DFT results

DFT-r2SCAN gives MgMn2Rh3 (P4/mmm) a volume of the unit cell of 84.70 Å³ and a number of atoms in the cell of 6.
r2SCAN+U predicts that KAg23Ni7InF48 (P1) has a cell volume V of 1091 Å³ and a number of formula units Z of 1.
HSE12s gives Ti12CO3N2 (Cmm2) a unit cell volume (36 atoms) of 434.3 Å³.
DFT-PBE predicts that CoTi2Sc (Cmcm) has a unit-cell volume of 273.8 Å³ and a number of atoms in the cell of 16.
SevenNet-0 (machine-learned potential) predicts that CoFe8 (I4/mmm) has a volume of the conventional unit cell (Z = 2) of 203.4 Å³ and a volume per atom of 11.30 Å³.
MS-B86bl gives SrPbAlNbO6 (F-43m) a cell volume V of 487.2 Å³ and a number of formula units Z of 4.
HSE06+D3 predicts that ScSbSe3 (Pnma) has a cell volume V (Z = 4) of 493.6 Å³.
DFT-r2SCAN gives AuLiP2 (Cm) a volume of the unit cell of 156.2 Å³ and a number of formula units Z of 2.
PET-OMat-S (machine-learned potential) gives Sn6Ru5Fe (C2/m) a cell volume V (Z = 2) of 475.8 Å³.
PET-OMat-S (machine-learned potential) gives NiIr2TiSi4 (Pm) a cell volume of 113.0 Å³, a number of formula units Z of 1 and a volume per atom of 14.13 Å³.
rSCAN predicts that NaLaTi2O6 (Fm-3m) has a cell volume V of 465.9 Å³ and a number of formula units Z of 4.
DFT-r2SCAN gives Tl2Pd4EuCa (P-6m2) a conventional cell volume of 171.4 Å³, a number of atoms in the cell of 8 and a volume per atom of 21.43 Å³.
DFT-r2SCAN gives Pb2SSe (Pmn21) a unit cell volume of 225.8 Å³, a number of atoms in the cell of 8 and a volume per atom of 28.22 Å³.
r2SCAN+rVV10 gives Na2GeTe3 (Cmc21) a volume of the unit cell of 860.4 Å³ and a number of formula units Z of 4.
PET-OMAD-S (machine-learned potential) gives antiperovskite K3OCl a cell volume V (5 atoms) of 134.3 Å³ and a volume per atom of 26.86 Å³.
r2SCAN+rVV10 gives PbGeTe2 (R3m) a unit cell volume (hexagonal axes, 12 atoms) of 367.4 Å³ and a volume per atom of 30.62 Å³.
DFT-PBEsol predicts that Sr2GaAl7 (P-4m2) has a cell volume (10 atoms) of 216.4 Å³ and a volume per atom of 21.64 Å³.
Stillinger-Weber (force field) predicts that tiemannite (HgSe) has a volume of the unit cell of 225.2 Å³ and a number of atoms in the cell of 8.
DFT-r2SCAN gives Nb2La3N6 (I4/mmm) a unit cell volume of 334.8 Å³, a number of atoms in the cell of 22 and a volume per atom of 15.22 Å³.
DFT-r2SCAN predicts that SiSe2 (P21/c) has a volume of the conventional unit cell (48 atoms) of 1461 Å³.
DFT-r2SCAN predicts that AcCsSe2 (R-3m) has a conventional cell volume (hexagonal axes, Z = 3) of 468.3 Å³.
DFT-PBEsol predicts that Pb2TiLiO6 (I4/m) has a unit-cell volume of 234.5 Å³ and a number of atoms in the cell of 20.
DFT-PBEsol gives ZnCd3Mg2Se6 (P-4m2) a volume of the unit cell (12 atoms) of 317.1 Å³.
DFT-r2SCAN gives LiAg2O3 (Pmmn) a unit cell volume (Z = 2) of 141.5 Å³.